monoclinic C10H8Br4Cu2S8 (P2_1/c, No. 14) | r2SCAN+rVV10 | B0: 16 GPa
hexagonal ZrCuSn (P6_3mc, No. 186) | DFT-PBEsol | B0: 119 GPa
trigonal Sc3Pd2Cu (P-3m1, No. 164) | DFT-PBEsol | B0: 115 GPa
Mg2Al2Se5 (P-3m1) | r2SCAN+rVV10 | B0: 40 GPa
monoclinic Zr6C5 (C2/m, No. 12) | DFT-PBEsol | B0: 197 GPa
SmAm4Se5 (R-3m) | r2SCAN+rVV10 | B0: 61 GPa
tetragonal MoCo3Ni4 (I4/mmm, No. 139) | DFT-r2SCAN | B0: 223 GPa
tetragonal CaY2Ru (P4/mmm, No. 123) | DFT-r2SCAN | B0: 47 GPa
trigonal Pt2PdMn3 (P3m1, No. 156) | DFT-PBEsol (remark: not the ground state) | B0: 164 GPa
tetragonal SrPdSn2Si (I4mm, No. 107) | DFT-r2SCAN | B0: 72 GPa
monoclinic Ga5As3S3 (Cm, No. 8) | r2SCAN+rVV10 | B0: 55 GPa
tetragonal Sc2RuSn (P4/mmm, No. 123) | DFT-r2SCAN | B0: 93 GPa
monoclinic KHS3 (P2_1, No. 4) | r2SCAN+rVV10 | B0: 18 GPa
monoclinic Cu2Br3Cl (Pm, No. 6) | rVV10 | B0: 21 GPa
monoclinic CoMo2Sb2O10 (C2/c, No. 15) | r2SCAN+U | B0: 46 GPa
tetragonal Y4S5 (I4/m, No. 87) | r2SCAN+rVV10 | B0: 80 GPa
tetragonal Ta8Rh (I4/mmm, No. 139) | DFT-PBEsol | B0: 220 GPa
orthorhombic Hf2Pt2SnGe (Pmn2_1, No. 31) | r2SCAN+rVV10 | B0: 171 GPa
hexagonal Re2RuOs (P-6m2, No. 187) | DFT-r2SCAN | B0: 390 GPa
La2Au3Sb (Fmmm) | DFT-r2SCAN | B0: 80 GPa
monoclinic Bi2MnSe4 (C2/m, No. 12) | r2SCAN+rVV10 | B0: 38 GPa
orthorhombic Na2CdI4 (Cmmm, No. 65) | DFT-PBEsol | B0: 12 GPa
Sr8CoMn2N8 (C2/m) | DFT-r2SCAN | B0: 67 GPa
Sr3SeO6 (P21/c) | DFT-r2SCAN | B0: 119 GPa